Computed values

| formula | symmetry | case | method | remark | result |
|---|---|---|---|---|---|
| K₃RbS₂ | #115 | - | HSE | - | computed E_gap 3.2 eV |
| In₂Ba₃O₅Se | #123 | electron transport | r2SCAN+SOC | The undoped crystal's own electrons and holes change the coefficient by 10 μV/K or more up to 10¹⁸ per cm³ at 900 K, and the second set's often at heavier doping and lower temperature too. Those values hang on the gap, and on giving electrons and holes the same relaxation time. r2SCAN usually makes a gap too narrow. HSE06 gives these bands a gap of 1.31 eV | Seebeck coefficient at 600 K and a carrier concentration of 1e+18 cm⁻³ -393 uV/K; Seebeck coefficient at 600 K and a carrier concentration of 1e+19 cm⁻³ -204 uV/K; Seebeck coefficient at 600 K and a carrier concentration of 1e+20 cm⁻³ -68 uV/K |
| InScSb₂B₃N₃Te₆ | #143 | - | rev-vdW-DF2 | - | magnetization M 0.0 μB per atom |
| Al₃BC | #194 | - | HSE06+SOC | - | thermoelectric power of the undoped crystal at 600 K with density-of-states scattering -637 uV/K; thermoelectric power of the undoped crystal at 900 K with density-of-states scattering -428 uV/K |
| Cd₂Ca₆As₂S₅ | #166 | - | r2SCAN, harmonic | - | r2SCAN frequency of the lowest optical mode at Γ (negative values denote imaginary frequencies) 45 1/cm; ω_max(Γ) (r2SCAN, no LO-TO splitting) 318 1/cm; DFT (r2SCAN) frequency of the lowest-lying period-doubling lattice mode (imaginary taken as negative) 21 1/cm; frequency of the most unstable phonon mode from r2SCAN (negative, or 0 if all modes are stable) 0 1/cm; highest lattice vibrational frequency from the r2SCAN meta-GGA 323 1/cm; mean vibrational frequency from the r²SCAN functional 171 1/cm |
| Co₂WTi₃ | #123 | - | r²SCAN | - | ⟨ε2^inter⟩ (800–2500 nm) 34 |
| NbNiLi₄O₆ | #5 | - | r2SCAN+U | - | electron density-of-states effective mass 4.4 m_0; NC (300 K) 2.3e+20 cm⁻³; E(next same-spin CB) − E(lowest CB) 1.49 eV; effective mass (holes) 3.0 m_0; hole DOS effective mass 3.6 m_0; valence-band effective DOS at 300 K 1.7e+20 cm⁻³ |
| BiClF₂ | #11 | - | r2SCAN+rVV10 | - | rigidity modulus 25 GPa; elastic modulus (E) 66 GPa |
| pentabismuth heptaoxide nitrate | #14 | lead at the bismuth position, 4e site (0.3, 0.56, 0.41) | r2SCAN with HSE06 band edges | - | number of unpaired electrons in the +2 charge state 1; number of unpaired electrons in the +1 charge state 0.00; number of unpaired electrons in the -1 charge state 0.00 |
| Fe₃Ti₂As₂ | #160 | - | r2SCAN shifted to the HSE06 gap | - | computed absorption edge offset above Eg 0.10 eV; direct absorption edge (α = 10 μm⁻¹) 2.09 eV; optical absorption coefficient for vertical transitions at a wavelength of 589 nm 11 per μm; limiting efficiency of a 0.5-micrometre-thick solar cell based on the direct absorption spectrum 24.4 % |
| ZnSrAsF | #129 | promethium at the strontium position, optimal growth conditions for forming the defect | r2SCAN with HSE06 band edges | further charges may be stable | formation energy E_f of the defect with charge +1 for a Fermi level at the top of the valence band -0.41 eV; formation energy E_f of the defect with charge 0 for a Fermi level at the top of the valence band 1.08 eV |
| Cd₄MgSe₅ | #82 | - | r2SCAN and r2SCAN+rVV10 | - | low-frequency dielectric constant 9 |
| AgMgSc | #107 | - | r²SCAN | - | CIE L* 76; CIE a* -4; CIE b* 8; chroma in the CIE L*a*b* colour space 9 |
| Bi₂Te₂Se₀.₁₃₃S₀.₈₆₇ | #166 | statistically disordered mixed crystal | HSE | - | computed bowing parameter b of the energy gap 0.16 eV |